{"formula": "ordered LaGe₁.₅Si₀.₅", "sg": "Fmmm", "xc": "r²SCAN", "interband ε2 at 3 eV": 13, "interband ε2 at 5 eV": 7.7}
{"formula": "Sc₂MnZn₆", "sg": "P3̄m1", "xc": "r²SCAN", "plasma energy ħω_p [eV]": 3.97, "root mean square (RMS) electron velocity on the Fermi surface [×10⁵ m/s]": 3.98, "ρ0λ product [×10⁻¹⁶ Ω m²]": 13.5, "lowest Drude plasma frequency [eV]": 2.64, "maximum plasma frequency [eV]": 4.48, "ρλ product along the best axis [×10⁻¹⁶ Ω m²]": 10.8}
{"formula": "Mg₂GeBr₆", "sg": "P3̄1m", "xc": "r²SCAN+rVV10", "basal-plane hole effective mass [m_e]": 2.1, "effective mass of holes in the c direction [m_e]": 1.1}
{"formula": "LaInGe", "sg": "P3m1", "xc": "r²SCAN", "lanthanum electric field gradient (Vzz) [×10²¹ V/m²]": 6.37, "EFG asymmetry parameter η at the La site": 0.00, "La quadrupolar coupling constant CQ (absolute value) [MHz]": 31.7, "max. NQR freq. (La) [MHz]": 6.80, "indium electric field gradient (Vzz) [×10²¹ V/m²]": -7.24, "EFG asymmetry parameter η at the In site": 0.00}
{"formula": "Sr₃Rh₇Cu₂", "sg": "R3̄m", "case": "P = 2.5 GPa", "xc": "r²SCAN", "volume [Å3/atom]": 17.4}
{"formula": "TiSe(101̄0) [P6₃/mmc] on InSe(0001) [R3m]", "xc": "r²SCAN+rVV10 with HSE06 band edges", "remark": "this method failed a lab check: a barrier's change between two metals on one substrate", "n-type Schottky barrier [eV]": -0.345, "p-type Schottky barrier [eV]": 1.47}
{"formula": "Co5CuAg6", "sg": "Cmmm", "xc": "PBEsol", "volume [Å3/atom]": 13.8}
{"formula": "Sr₂Pd₃AuSb₄", "sg": "P4̄m2", "xc": "r²SCAN", "L*": 70, "CIELAB a*": 10, "CIELAB b*": 7, "CIELAB chroma": 12}